{"formula": "Mn3Sb(PO4)4", "sg": "Cm, monoclinic", "xc": "r2SCAN+U", "log moment slope with log volume": 0.06, "hydrostatic bulk modulus [GPa]": 36.5}
{"formula": "Ta4Fe4Si7", "sg": "I4/mmm, tetragonal", "xc": "r2SCAN meta-GGA", "log moment slope with log volume": 2.87, "hydrostatic bulk modulus [GPa]": 206}
{"formula": "LaFeCoGe2", "sg": "I-4m2, tetragonal", "xc": "r2SCAN meta-GGA", "log moment slope with log volume": 0.99, "hydrostatic bulk modulus [GPa]": 96.5}
{"formula": "SrCoGe", "sg": "P4/nmm, tetragonal", "xc": "r2SCAN+rVV10", "log moment slope with log volume": 0.70, "hydrostatic bulk modulus [GPa]": 25.3}
{"formula": "Co2Ni6Pt", "sg": "C2/m", "xc": "r2SCAN meta-GGA", "log moment slope with log volume": 0.59, "hydrostatic bulk modulus [GPa]": 221}
{"formula": "CuTi(PO4)2", "sg": "P2_1/m, monoclinic", "xc": "r2SCAN meta-GGA", "log moment slope with log volume": 0.04, "hydrostatic bulk modulus [GPa]": 38.7}
{"formula": "La6FeTe2", "sg": "P-62m", "xc": "r2SCAN+rVV10", "log moment slope with log volume": 2.16, "hydrostatic bulk modulus [GPa]": 43.6}
{"formula": "CoIr", "sg": "C2/m, monoclinic", "xc": "r2SCAN meta-GGA", "log moment slope with log volume": 1.25, "hydrostatic bulk modulus [GPa]": 262}
{"formula": "PrMnSi", "sg": "P4/nmm, tetragonal", "xc": "r2SCAN meta-GGA", "remark": "4f moments left out", "log moment slope with log volume": 0.55, "hydrostatic bulk modulus [GPa]": 72.2}
{"formula": "M-type YbTaO4", "xc": "r2SCAN meta-GGA", "log moment slope with log volume": 0.01, "hydrostatic bulk modulus [GPa]": 167}
{"formula": "MnPdAu", "sg": "Cm, monoclinic", "xc": "r2SCAN meta-GGA", "log moment slope with log volume": 0.36, "hydrostatic bulk modulus [GPa]": 141}
{"formula": "SmScGe", "sg": "I4/mmm, tetragonal", "xc": "r2SCAN meta-GGA", "remark": "4f moments left out", "log moment slope with log volume": 0.13, "hydrostatic bulk modulus [GPa]": 73.6}
{"formula": "Sc6RhIn2", "sg": "P-62m, hexagonal", "xc": "r2SCAN meta-GGA", "log moment slope with log volume": -0.21, "hydrostatic bulk modulus [GPa]": 73.3}
{"formula": "Cu2VO3(AsO4)", "sg": "Cm, monoclinic", "xc": "r2SCAN meta-GGA", "log moment slope with log volume": 0.25, "hydrostatic bulk modulus [GPa]": 26.9}
{"formula": "YbFe2Al10", "sg": "Cmcm, orthorhombic", "xc": "r2SCAN meta-GGA", "log moment slope with log volume": 7.84, "hydrostatic bulk modulus [GPa]": 97.8}
{"formula": "SrLa3Cu4O10", "sg": "Pm, monoclinic", "xc": "r2SCAN meta-GGA", "log moment slope with log volume": 1.10, "hydrostatic bulk modulus [GPa]": 131}
{"formula": "Y2Mg3Co2", "sg": "Cmmm", "xc": "r2SCAN meta-GGA", "log moment slope with log volume": 0.87, "hydrostatic bulk modulus [GPa]": 50.9}
{"formula": "Fe3Pt13", "sg": "Amm2", "xc": "r2SCAN meta-GGA", "log moment slope with log volume": 0.43, "hydrostatic bulk modulus [GPa]": 244}
{"formula": "TiVMoAl", "sg": "F-43m, cubic", "xc": "r2SCAN meta-GGA", "log moment slope with log volume": 3.74, "hydrostatic bulk modulus [GPa]": 156}
{"formula": "Co4NiPt5", "sg": "P4/mmm", "xc": "r2SCAN meta-GGA", "log moment slope with log volume": 0.46, "hydrostatic bulk modulus [GPa]": 229}
{"formula": "VFe4", "sg": "I4/m, tetragonal", "xc": "r2SCAN meta-GGA", "log moment slope with log volume": 0.92, "hydrostatic bulk modulus [GPa]": 166}
{"formula": "Y2Sc2Si2N", "sg": "I4/mmm, tetragonal", "xc": "r2SCAN meta-GGA", "log moment slope with log volume": 0.80, "hydrostatic bulk modulus [GPa]": 100}
{"formula": "SrNiSb", "sg": "P6_3/mmc, hexagonal", "xc": "r2SCAN+rVV10", "log moment slope with log volume": -0.21, "hydrostatic bulk modulus [GPa]": 61.0}
{"formula": "MnFeGa2", "sg": "P4/mmm", "xc": "r2SCAN meta-GGA", "log moment slope with log volume": 0.71, "hydrostatic bulk modulus [GPa]": 122}
{"formula": "Sr2FeIr", "sg": "R3m, rhombohedral", "xc": "r2SCAN+rVV10", "log moment slope with log volume": 0.14, "hydrostatic bulk modulus [GPa]": 26.1}
{"formula": "Sr8Al7", "sg": "P2_13, cubic", "xc": "r2SCAN meta-GGA", "log moment slope with log volume": -0.14, "hydrostatic bulk modulus [GPa]": 29.3}
{"formula": "TaV2Te6", "sg": "C2/m, monoclinic", "xc": "r2SCAN+rVV10", "log moment slope with log volume": 0.47, "hydrostatic bulk modulus [GPa]": 27.8}
{"formula": "Mn4Pd5Cu", "sg": "Pmmm, orthorhombic", "xc": "r2SCAN meta-GGA", "log moment slope with log volume": 0.39, "hydrostatic bulk modulus [GPa]": 146}
{"formula": "MnAsTe4", "sg": "P2/m, monoclinic", "xc": "r2SCAN+rVV10", "log moment slope with log volume": 0.54, "hydrostatic bulk modulus [GPa]": 29.8}
{"formula": "Zr5TiZn4", "sg": "P4/mmm, tetragonal", "xc": "r2SCAN meta-GGA", "log moment slope with log volume": 0.81, "hydrostatic bulk modulus [GPa]": 108}
{"formula": "V4CrIr5", "sg": "P4/mmm, tetragonal", "xc": "r2SCAN meta-GGA", "log moment slope with log volume": 2.93, "hydrostatic bulk modulus [GPa]": 274}
{"formula": "Sr3AlO", "sg": "Pm-3m, cubic", "xc": "r2SCAN+rVV10", "log moment slope with log volume": 0.43, "hydrostatic bulk modulus [GPa]": 44.4}